{"formula": "MoPt3", "sg": "P4/mmm", "xc": "DFT (r2SCAN)", "ε″ (interband, 3 eV)": 20, "ε″ (interband, 5 eV)": 7.7}
{"formula": "Pt5Al2Si", "sg": "Pbam", "xc": "DFT (r2SCAN)", "ε″ (interband, 3 eV)": 14, "ε″ (interband, 5 eV)": 7.8}
{"formula": "Sc3Rh2Au", "sg": "P4/mmm", "xc": "DFT (r2SCAN)", "ε″ (interband, 0.5 eV)": 70, "ε″ (interband, 0.75 eV)": 32, "ε″ (interband, 1 eV)": 22, "ε″ (interband, 1.25 eV)": 21, "ε″ (interband, 1.5 eV)": 13, "ε″ (interband, 2 eV)": 7.5}
{"formula": "Cu4Ag", "sg": "P4/nmm", "xc": "DFT (r2SCAN)", "ε″ (interband, 0.5 eV)": 27, "ε″ (interband, 0.75 eV)": 10, "ε″ (interband, 1 eV)": 3.5, "ε″ (interband, 1.25 eV)": 1.6, "ε″ (interband, 1.5 eV)": 1.4, "ε″ (interband, 2 eV)": 6.3}
{"formula": "CuPdTe3", "sg": "P21/m", "xc": "r2SCAN+rVV10", "ε″ (interband, 0.5 eV)": 64, "ε″ (interband, 0.75 eV)": 57, "ε″ (interband, 1 eV)": 48, "ε″ (interband, 1.25 eV)": 42, "ε″ (interband, 1.5 eV)": 31, "ε″ (interband, 2 eV)": 19}
{"formula": "PdAuAl", "sg": "P-1", "xc": "DFT (r2SCAN)", "ε″ (interband, 3 eV)": 10, "ε″ (interband, 5 eV)": 6.3}
{"formula": "BaPtBi3", "sg": "Pmn21", "xc": "r2SCAN+rVV10", "ε″ (interband, 3 eV)": 13, "ε″ (interband, 5 eV)": 7.3}
{"formula": "Ni6ZnAl", "sg": "P-6m2", "xc": "DFT (r2SCAN)", "ε″ (interband, 3 eV)": 9.6, "ε″ (interband, 5 eV)": 7.9}
{"formula": "CuPt3O6", "sg": "Cmmm", "xc": "r2SCAN+U", "ε″ (interband, 0.5 eV)": 0.11, "ε″ (interband, 0.75 eV)": 0.29, "ε″ (interband, 1 eV)": 0.96, "ε″ (interband, 1.25 eV)": 1.9, "ε″ (interband, 1.5 eV)": 3.0, "ε″ (interband, 2 eV)": 8.6}
{"formula": "Ca2Rh4AuSb3", "sg": "P-4m2", "xc": "DFT (r2SCAN)", "ε″ (interband, 0.5 eV)": 67, "ε″ (interband, 0.75 eV)": 35, "ε″ (interband, 1 eV)": 32, "ε″ (interband, 1.25 eV)": 26, "ε″ (interband, 1.5 eV)": 23, "ε″ (interband, 2 eV)": 13}
{"formula": "Ti5As2S", "sg": "Pbam", "xc": "DFT (r2SCAN)", "ε″ (interband, 0.5 eV)": 87, "ε″ (interband, 0.75 eV)": 52, "ε″ (interband, 1 eV)": 36, "ε″ (interband, 1.25 eV)": 31, "ε″ (interband, 1.5 eV)": 32, "ε″ (interband, 2 eV)": 20}
{"formula": "Ti3TaMn", "sg": "C2/m", "xc": "DFT (r2SCAN)", "ε″ (interband, 0.5 eV)": 86, "ε″ (interband, 0.75 eV)": 50, "ε″ (interband, 1 eV)": 32, "ε″ (interband, 1.25 eV)": 29, "ε″ (interband, 1.5 eV)": 29, "ε″ (interband, 2 eV)": 30}